First-principles data

At the LDA level, Ta2Ti in I4/mmm shows a unit cell volume (6 atoms) of 100.4 Å³.

According to HSE06, Sc2AsSe in C2/m has a volume of the conventional unit cell (8 atoms) of 161.5 Å³.

At the RPBE level, InGaN2 in P3m1 shows a unit cell volume (4 atoms) of 57.01 Å³ and a volume per atom of 14.25 Å³.

At the r2SCAN level, YCoB2 in Pnma shows a volume of the conventional unit cell (16 atoms) of 183.5 Å³.

At the r²SCAN+D3(BJ) level, BiVC2 in P63mc shows a cell volume of 136.7 Å³ and a number of atoms in the cell of 8.

At the PBEsol level, Pd7Cu in Fm-3m shows a cell volume V (32 atoms) of 454.5 Å³.

At the GFN1-xTB (tight binding) level, SnGe4 in C2/m shows a unit cell volume of 513.8 Å³, a number of formula units Z of 4 and a volume per atom of 25.69 Å³.

According to EAM (force field), ZrPt4Au4 in I4/mmm has a volume of the unit cell of 306.8 Å³, a number of formula units Z of 2 and a volume per atom of 17.04 Å³.

According to PBEsol, AgTeF6 in Fm-3m has a unit-cell volume of 629.2 Å³ and a number of formula units Z of 4.

At the r²SCAN+rVV10 level, Ba2Cu6P3 in P-6m2 shows a unit cell volume of 196.9 Å³, a number of formula units Z of 1 and a volume per atom of 17.90 Å³.

According to r2SCAN, KMn3O6 in P21/m has a volume of the conventional unit cell (Z = 2) of 287.2 Å³.

At the r2SCAN level, ZrIr in P4/mmm shows a volume of the unit cell of 35.39 Å³, a number of atoms in the cell of 2 and a volume per atom of 17.69 Å³.

At the r2SCAN level, MgSc2Zr in P4/mmm shows a volume of the conventional unit cell of 95.16 Å³ and a number of formula units Z of 1.

At the PBEsol level, RuAl3 in Pm-3n shows a cell volume V of 115.2 Å³, a number of atoms in the cell of 8 and a volume per atom of 14.40 Å³.

At the r2SCAN level, Ba2Mg3H10 in C2/m shows a unit cell volume (60 atoms) of 760.8 Å³.

At the HSE12s level, Co2B in I4/mcm (remark: doubtful: the cell isn't fully relaxed) shows a unit cell volume (Z = 4) of 112.1 Å³.

According to r2SCAN, HfAuCuZn in F-43m has a unit cell volume (Z = 4) of 256.1 Å³.

According to HSEsol, CsYZnSe3 in Cmcm has a volume of the conventional unit cell of 706.6 Å³, a number of formula units Z of 4 and a volume per atom of 29.44 Å³.

At the r2SCAN level, Lu3Pd2Al4 in P-62m shows a unit-cell volume (9 atoms) of 173.8 Å³.

According to PBEsol, MoCoIr2 in P4/mmm has a unit-cell volume of 53.26 Å³ and a number of atoms in the cell of 4.

At the TM level, ZrPtGe in P-6m2 shows a conventional cell volume of 50.73 Å³, a number of formula units Z of 1 and a volume per atom of 16.91 Å³.

At the r²SCAN+rVV10 level, K2VSbSe2S3 in Ama2 shows a volume of the conventional unit cell of 1041 Å³, a number of atoms in the cell of 36 and a volume per atom of 28.91 Å³.

According to HSE06, defect chalcopyrite CdGa2Se4 in I-4 has a cell volume of 369.0 Å³ and a number of formula units Z of 2.

According to HSE06, Ca2ZnCdP2 in P2/m has a unit-cell volume of 275.6 Å³ and a number of formula units Z of 2.